At the r2SCAN with spin–orbit coupling level, holes in K2CdCr2O8·2H2O [P-1] shows a highest power factor over relaxation time (300 K) of 5.6 ×10¹⁰ W/(m K² s), a highest power factor over relaxation time (600 K) of 8.2 ×10¹⁰ W/(m K² s) and a highest power factor over relaxation time (900 K) of 8.8 ×10¹⁰ W/(m K² s).

At the r2SCAN with spin–orbit coupling level, hole carriers in SrCaTi2O6 [No. 26] shows a highest power factor over relaxation time (300 K) of 30 ×10¹⁰ W/(m K² s), a highest power factor over relaxation time (600 K) of 53 ×10¹⁰ W/(m K² s) and a highest power factor over relaxation time (900 K) of 63 ×10¹⁰ W/(m K² s).